## WTaSi2C4 (space group P3m1)
r2SCAN results
volume of the unit cell (Z = 1): 94.80 Å³
volume per atom: 11.85 Å³